Computed values

NiRuSe4 in P21/c by r²SCAN => lattice vibrational free energy at 50 K 34 meV per atom, lattice vibrational free energy at 100 K 31 meV per atom, lattice vibrational free energy at 200 K 15 meV per atom, lattice vibrational free energy at 298 K -11 meV per atom, lattice vibrational free energy at 600 K -135 meV per atom, lattice vibrational free energy at 1000 K -358 meV per atom
(ClO2)BF4 in Cc by r²SCAN+rVV10 => lattice vibrational free energy at 50 K 83 meV per atom, lattice vibrational free energy at 100 K 80 meV per atom, lattice vibrational free energy at 200 K 67 meV per atom, lattice vibrational free energy at 298 K 47 meV per atom, lattice vibrational free energy at 600 K -47 meV per atom, lattice vibrational free energy at 1000 K -223 meV per atom